Computed values

Crystal, Space group, Functional, rms Fermi velocity [10⁵ m/s], ω_p (E ∥ a) [eV], Plasma frequency along the b axis [eV], Plasma frequency along the c axis [eV]
L10 manganese aluminum, -, r2SCAN meta-GGA, 5.04, 3.30, 3.30, 5.44
Co2Pt3, I4/mmm, r2SCAN meta-GGA, 5.85, 7.23, 7.23, 5.12
Cu5Te4, Pmm2, r2SCAN meta-GGA, 5.63, 4.61, 4.51, 2.49
MoON, Pmn21, r2SCAN meta-GGA, 3.47, 4.20, 1.90, 3.10
Hf3Ti, P63/mmc, r2SCAN meta-GGA, 4.04, 3.77, 3.77, 3.68
Cu2In3Al, P4/mmm, r2SCAN meta-GGA, 12.23, 8.10, 8.10, 7.54